Computed values

compound & symmetry & method & result \\
\hline
orthorhombic Ti3HfO8 & Pmmm & PET-OMAD-S (machine-learned potential) & conventional cell volume 113.8 Å³; number of formula units Z 1 \\
monoclinic Sc4Se4TeS & C2/m & r²SCAN & cell volume V 502.4 Å³; number of formula units Z 2 \\
orthorhombic MgB2C & Cmmm & r²SCAN & volume of the unit cell (Z = 4) 150.2 Å³; volume per atom 9.390 Å³ \\
Hf2ZrSnO8 & I-42m & r²SCAN & unit-cell volume 268.3 Å³; number of formula units Z 2; volume per atom 11.18 Å³ \\
monoclinic In3BP2Sb2 & Cm & r²SCAN & cell volume V 412.2 Å³; number of formula units Z 2 \\
orthorhombic MgLi2H4 & Pbam & r²SCAN+rVV10 & unit cell volume 130.5 Å³; number of atoms in the cell 14 \\
rhombohedral LaBaNO & R3m & MACE-MPA-0 (machine-learned potential) & volume of the unit cell (hexagonal axes, Z = 3) 240.1 Å³ \\
RbLiS & P4/nmm & PET-MAD-S 1.6 (machine-learned potential) & cell volume (Z = 2) 141.2 Å³ \\